Calculated properties

| Crystal | Functional | Spin moment per Fe atom [μ_B] | expt. |
|---|---|---|---|
| alpha-FeBiO₃ | PBEsol | 3.39 | ordered moment 3.7 μB (perovskite, for Fe, neutron diffraction) |